Calculated properties

hexagonal Li3Sc3Ge2As in P-62m, no. 189, element: As by PBEsol, harmonic, at constant volume -> constant-volume heat capacity at 298 K (PBEsol, harmonic approximation) 197.1 J/(mol K)
zircon (ZrSiO4) by PET-OMAD-S (machine-learned potential) -> lowest zone-centre optic mode frequency (negative when imaginary) 137.0 cm^-1, mean linear expansion coefficient α at room temperature 2.798 ppm/K, Grüneisen γ(300 K) 0.681, heat capacity at room temperature under constant pressure 101.46 J/(mol K), entropy S at T = 298.15 K 87.00 J/(mol K); vs measured: linear thermal expansion coefficient = 4 10⁻⁶/K (zircon, ceramic, average), Grüneisen parameter = 1.071 (zircon, 298 K), heat capacity = 98.8 J/(mol K) (zircon, 298 K), standard entropy = 20.2 cal/(mol K) (zircon, 298 K)